Formula	Space group	Method	Result
wurtzite-stannite Li2CdGeS4	-	r2SCAN shifted to the HSE06 gap	refractive index at 589 nm for light polarized along a 2.26; real part of the refractive index for E ∥ b at 589 nm 2.23; real part of the refractive index for E ∥ c at 589 nm 2.25
CsTlRhCl6	P312	r2SCAN+rVV10 shifted to the HSE06 gap	refractive index at 589 nm (E ⊥ c) 0.23; real part of the refractive index for E ∥ c at 589 nm 1.98
Ca2Ga2O2Se3	P-3m1	r2SCAN+rVV10 shifted to the HSE06 gap	refractive index at 589 nm (E ⊥ c) 2.46; real part of the refractive index for E ∥ c at 589 nm 2.28
VMoTe4	P-6m2	r2SCAN+rVV10 shifted to the HSE06 gap	refractive index at 589 nm (E ⊥ c) 4.74; real part of the refractive index for E ∥ c at 589 nm 3.57